{"formula": "Sn2S3Se", "sg": "P2/m", "xc": "PET-OMAD-S+D3(BJ) (machine-learned potential)", "cell volume V [Å³]": 260.7, "number of formula units Z": 2, "volume per atom [Å³]": 21.73}
{"formula": "CaSmCuO3Cl", "sg": "P4/nmm", "xc": "r²SCAN", "cell volume V [Å³]": 204.0, "number of atoms in the cell": 14}
{"formula": "ZrTiSi4", "sg": "F222", "xc": "GGA-PBE", "unit cell volume [Å³]": 371.4, "number of atoms in the cell": 24, "volume per atom [Å³]": 15.48}
{"formula": "Mg4Au3Ga", "sg": "R-3m", "xc": "GGA-PBEsol", "volume of the conventional unit cell (hexagonal axes) [Å³]": 420.0, "number of formula units Z": 3}